Calculated properties

Ni2MnGeO6 [R-3]
functional: r2SCAN+U
unit cell volume (hexagonal axes): 2292 Å³
number of atoms in the cell: 240

Ga$_{2}$Pd [Fm-3m, no. 225]
functional: r2SCAN+SOC
cell volume V (12 atoms): 207.3 Å³

NbS$_{2}$Tl [P-6m2, no. 187]
functional: r2SCAN+rVV10
unit cell volume (Z = 1): 81.32 Å³
volume per atom: 20.33 Å³

Cd2SnO4 [Pbam]
functional: PBE+D3
cell volume (Z = 2): 180.7 Å³